First-principles data

DFT-r2SCAN predicts that Y3Mg2Cu7 in R-3m, rhombohedral has an imaginary dielectric function ε_2 (interband only) at 3 eV of 6.5 and an imaginary dielectric function ε_2 (interband only) at 5 eV of 7.5.

DFT-r2SCAN predicts that CoAl2 in I4/mmm has an imaginary dielectric function ε_2 (interband only) at 3 eV of 23 and an imaginary dielectric function ε_2 (interband only) at 5 eV of 16.

DFT-r2SCAN gives SrAu2ZnSi in I-4m2, tetragonal an imaginary dielectric function ε_2 (interband only) at 0.5 eV of 16, an imaginary dielectric function ε_2 (interband only) at 0.75 eV of 35, an imaginary dielectric function ε_2 (interband only) at 1 eV of 28, an imaginary dielectric function ε_2 (interband only) at 1.25 eV of 25, an imaginary dielectric function ε_2 (interband only) at 1.5 eV of 27 and an imaginary dielectric function ε_2 (interband only) at 2 eV of 22.

DFT-r2SCAN gives La2Au3Zn4Al in P-4m2, tetragonal an imaginary dielectric function ε_2 (interband only) at 3 eV of 8.8 and an imaginary dielectric function ε_2 (interband only) at 5 eV of 8.3.

DFT-r2SCAN predicts that MgNi2Ge in P63/mmc has an imaginary dielectric function ε_2 (interband only) at 3 eV of 8.8 and an imaginary dielectric function ε_2 (interband only) at 5 eV of 5.5.

DFT-r2SCAN predicts that LaRhGeF in P4/nmm has an imaginary dielectric function ε_2 (interband only) at 0.5 eV of 0.41, an imaginary dielectric function ε_2 (interband only) at 0.75 eV of 10, an imaginary dielectric function ε_2 (interband only) at 1 eV of 15, an imaginary dielectric function ε_2 (interband only) at 1.25 eV of 14, an imaginary dielectric function ε_2 (interband only) at 1.5 eV of 13 and an imaginary dielectric function ε_2 (interband only) at 2 eV of 16.

DFT-r2SCAN predicts that AcMgHgH in P4/nmm, tetragonal has an imaginary dielectric function ε_2 (interband only) at 0.5 eV of 32, an imaginary dielectric function ε_2 (interband only) at 0.75 eV of 26, an imaginary dielectric function ε_2 (interband only) at 1 eV of 19, an imaginary dielectric function ε_2 (interband only) at 1.25 eV of 9.2, an imaginary dielectric function ε_2 (interband only) at 1.5 eV of 4.6 and an imaginary dielectric function ε_2 (interband only) at 2 eV of 18.

DFT-r2SCAN predicts that YAgZnGa2 in I-4m2, tetragonal has an imaginary dielectric function ε_2 (interband only) at 0.5 eV of 19, an imaginary dielectric function ε_2 (interband only) at 0.75 eV of 25, an imaginary dielectric function ε_2 (interband only) at 1 eV of 30, an imaginary dielectric function ε_2 (interband only) at 1.25 eV of 19, an imaginary dielectric function ε_2 (interband only) at 1.5 eV of 15 and an imaginary dielectric function ε_2 (interband only) at 2 eV of 14.

DFT-r2SCAN predicts that MoRhPt2 in I-4m2, tetragonal has an imaginary dielectric function ε_2 (interband only) at 0.5 eV of 71, an imaginary dielectric function ε_2 (interband only) at 0.75 eV of 61, an imaginary dielectric function ε_2 (interband only) at 1 eV of 50, an imaginary dielectric function ε_2 (interband only) at 1.25 eV of 46, an imaginary dielectric function ε_2 (interband only) at 1.5 eV of 49 and an imaginary dielectric function ε_2 (interband only) at 2 eV of 59.

DFT-r2SCAN gives AcPt2Si2 in P4/nmm, tetragonal an imaginary dielectric function ε_2 (interband only) at 3 eV of 9.8 and an imaginary dielectric function ε_2 (interband only) at 5 eV of 8.2.

DFT-r2SCAN gives SrCa2LaPd in P4/mmm, tetragonal an imaginary dielectric function ε_2 (interband only) at 3 eV of 4.5 and an imaginary dielectric function ε_2 (interband only) at 5 eV of 3.3.

DFT-r2SCAN predicts that Hf4NbRh3 in Pmmm, orthorhombic has an imaginary dielectric function ε_2 (interband only) at 0.5 eV of 74, an imaginary dielectric function ε_2 (interband only) at 0.75 eV of 54, an imaginary dielectric function ε_2 (interband only) at 1 eV of 48, an imaginary dielectric function ε_2 (interband only) at 1.25 eV of 35, an imaginary dielectric function ε_2 (interband only) at 1.5 eV of 28 and an imaginary dielectric function ε_2 (interband only) at 2 eV of 19.